Computed values

Crystal, Space group, Case, Method, Remark, Result
SrAu2Sn, P63/mmc, -, DFT (r2SCAN), -, "unscreened plasma frequency 5.49 eV; root-mean-square Fermi velocity 8.32 ×10⁵ m/s; product of electrical resistivity ρ and carrier mean free path λ 15.0 ×10⁻¹⁶ Ω m²; ħω_p,min 2.45 eV; largest intraband plasma frequency 6.50 eV; electrical resistivity times electron mean free path (ρ·λ) for transport along the best axis 11.0 ×10⁻¹⁶ Ω m²"
ZnO/Mg0.25Zn0.75O on ZnO(10−10), -, -, HSE06 + SOC, this method failed a lab check: barrier for holes, valence band offset ΔEv (positive if lower in Mg₀.₂₅Zn₀.₇₅O) 0.236 eV
Nb2AuC, R3m, -, DFT (r2SCAN), -, interband contribution to ε2 at 3 eV 20; interband contribution to ε2 at 5 eV 11
Ce1 Ga6, "P4/nbm, No. 125", -, DFT (r2SCAN), -, unscreened free-carrier plasma energy ħω_p 3.46 eV; smallest principal value of unscreened ħω_p 2.09 eV; lowest plasmon frequency 13.95 eV; solar energy absorption of an opaque layer 38 %; fraction of daylight transmitted by a 10-nm-thick film 13 %; width of the energy range where the principal components of Re ε differ in sign 0.00 eV
Ca1 F5 Sb1, "Pbcm, No. 57", -, DFT (r2SCAN), -, me* (DOS) 0.91 m0; conduction band effective density of states Nc at 300 K 2.2e+19 cm^-3; gap to the next-higher conduction band 0.25 eV; hole mass 6.3 m0; density of states effective mass of holes 8.6 m0; valence band effective density of states Nv at 300 K 6.4e+20 cm^-3
Ba1 Ru4 Sb12, "Im-3, No. 204", "(100) facet, BaSb₄-terminated, with 4 Sb beneath", DFT (r2SCAN), -, workfunction 4.03 eV
amorphous Al0.8B0.2O1.5 on GaN, -, -, r2SCAN with hybrid band edges, a learned potential made the glass, valence band offset ΔEv (positive if lower in Al₀.₈B₀.₂O₁.₅) 1.373 eV
Ba2 Cu1 Li1 P2, "P-6m2, No. 187", -, DFT (r2SCAN), -, calculated energy gap 0.57 eV
Rh4 Sb1 Te3, "P1, No. 1", -, DFT (r2SCAN), -, G-modulus 54 GPa; E-modulus 140 GPa
orthorhombic Ba₂ErCu₃O₇, -, -, DFT (r2SCAN), -, Fermi-level density of states 0.19 per eV per atom
Fe1 Ni2 Ti1, "P4/mmm, No. 123", -, DFT (r2SCAN), -, C_abs/V of a small sphere in water (400–700 nm) 9.1 μm²/μm³; C_abs/V of a small sphere in water (700–1350 nm) 2.6 μm²/μm³
Ni1 O8 V3, "P1, No. 1", -, r2SCAN+U, -, elastic constant C24 -1.2 GPa; elastic constant C25 -1.4 GPa; elastic constant C26 7.2 GPa; elastic constant C34 -12.9 GPa; elastic constant C35 6.5 GPa; elastic constant C36 5.5 GPa
ordered Mg₀.₇₅Hg₀.₂₅S, "P-43m, No. 215", missing Mg atom (V(Mg)), r2SCAN with HSE06 band edges, further charges may be stable, ε(+4/+2) − Ev 0.36 eV; Ec − ε(+4/+2) 2.62 eV; ε(+2/0) − Ev 1.01 eV; Ec − ε(+2/0) 1.97 eV; ε(-1/-2) − Ev 1.80 eV; Ec − ε(-1/-2) 1.18 eV
tin silicon indium oxide glass (Sn₀.₅₆Si₀.₂₃In₀.₂₁O₁.₈₉₅), -, -, r2SCAN+rVV10, a learned potential made the glass, Cahill-Pohl minimum thermal conductivity at 300 K 0.94 W/mK; high-T Cahill-Watson-Pohl minimum thermal conductivity 1.1 W/mK; longitudinal acoustic velocity 5.10 km s⁻¹; vT 2.67 km s⁻¹
Sb1 Se3 Si1, "R-3, No. 148", -, r2SCAN+rVV10, -, bulk modulus B 29 GPa
S4 Ta3 Te2, "P3m1, No. 156", -, r2SCAN+rVV10, -, calculated energy gap 0.00 eV
Co1 Ni2 Pd1, "I-4m2, No. 119", -, DFT (PBEsol), -, lattice parameter a 3.575 Å; c-axis lattice parameter 7.227 Å; ρ 10.17 g/cm3; avg. NN distance rNN 2.528 Å; minimum distance between any two atoms 2.528 Å
TiAu5, Cmmm, -, DFT (r2SCAN), -, DOS near EF (about ±0.2 eV) 0.555 states/eV per atom; spin polarization around the Fermi energy 27.00 %; largest local magnetic moment (spin contribution) 0.824 μB
Br5 Sn2 Tl1, "I4/mcm, No. 140", electron transport, r2SCAN + SOC, -, largest ratio of power factor to scattering time at 300 K 7.5 ×10¹⁰ W/(m K² s); largest ratio of power factor to scattering time at 600 K 16 ×10¹⁰ W/(m K² s); largest ratio of power factor to scattering time at 900 K 28 ×10¹⁰ W/(m K² s)
In1 Ni1 Rh1 Zr1, "F-43m, No. 216", "Ga-for-In substitution (Ga(In)), 1 in 8", HISS, -, DOS near EF (about ±0.4 eV) 0.553 states/eV per atom
Ca5 Sn1 Tl4, "P4/mmm, No. 123", -, DFT (r2SCAN), -, E_form -0.55 eV/atom
Al7 Au3 Lu1, "R-3c, No. 167", -, DFT (r2SCAN), -, G-modulus 66.8 GPa; E-modulus 168 GPa; Poisson's ratio (μ) 0.26; ρ 8.18 g/cm3; B 115 GPa; universal elastic anisotropy index 0.23
SrPdAl6, P4/mmm, -, DFT (r2SCAN), -, C_abs/V of a small sphere in water (400–700 nm) 13 μm²/μm³; C_abs/V of a small sphere in water (700–1350 nm) 6.1 μm²/μm³
Cr2 Ti3, "R-3m, No. 166", -, MACE-MPA-0 (machine-learned potential), -, average volume per atom 14.6 Å³ per atom